Formula & Space group & Method & Result \\
\hline
strontium mercury germanide (Sr2HgGe) & Fm-3m & PET-OMAD-S (machine-learned potential) & lowest optical phonon at the zone centre (negative if imaginary) 54.41 cm⁻¹; mean linear thermal expansion coefficient at 300 K 20.84 10⁻⁶/K; mean Grüneisen parameter at 300 K 1.567; heat capacity at constant pressure at 300 K 101.08 J/(mol K); entropy at 298.15 K 199.88 J/(mol K) \\
FeMn4 & I4/m & PBEsol+DMFT & electronic heat capacity coefficient γ 36.940 mJ/(mol K²) \\